Computed values

* ferric oxide (No. 12): r²SCAN+U+rVV10 net moment 2.5 μB per formula unit